DFT results

Task: estimate the r²SCAN result for orthorhombic SrBeNBr (#64).
Answer: net magnetic moment per f.u. 0.00 μB

Q: What does HISS give for TiVSeTe3 (P3m1) (remark: another spin order may be lower)?
A: The net moment is 1.00 μB/formula unit.